Simulation summary

[r2SCAN+rVV10] K3SeS2 in #189: net magnetisation per formula unit = 0.00 μ_B
[r2SCAN meta-GGA] Mo2Nb4Ti3Se in #63: net magnetic moment = 0.00 μB per formula unit
[r2SCAN meta-GGA] SrOs2B2 in Fddd: net magnetic moment = 0.00 μB per formula unit
[HSE06 hybrid DFT] chalcopyrite CuAlSe2 in I-42d: net magnetisation per formula unit = 0.00 μ_B
[r2SCAN meta-GGA] V4NiMnO12 in #5: net magnetisation = 6.98 μB per formula unit
[r2SCAN+rVV10] Cu3Ti in #225: total spin moment = 0.00 μB per formula unit
[PBE+D3(BJ)] WVMo2S8 in #187 (remark: another spin order may be lower): total magnetic moment = 0.74 μB per formula unit
[r2SCAN meta-GGA] ThPbTeO6 in #19: total magnetic moment per formula unit = 0.00 μB
[r2SCAN meta-GGA] Pd5V in #65: net magnetic moment = 0.00 μB per formula unit
[r2SCAN meta-GGA] Hf2Ni4Be13 in C2/m: magnetic moment = 0.00 μB/formula unit
[r2SCAN meta-GGA] Zn3Rh4Ta in #123: magnetic moment per formula unit = 0.00 μB
[HSE06 hybrid DFT] TlRbGeO4 in #82: net magnetisation = 0.00 μB per formula unit
[DFT-LDA] FeMoCr2 in #225 (remark: not the ground state): net magnetisation per formula unit = 2.07 μ_B
[DFT (PBE)] TiSe2 in #164: magnetic moment per formula unit = 0.00 μB
[r2SCAN+rVV10] Pd2NbYSe5 in #8: magnetic moment per formula unit = 0.00 μB
[rMS-RPBEl] ReNiSn in F-43m (remark: another spin order may be lower): magnetic moment = 2.49 μB per formula unit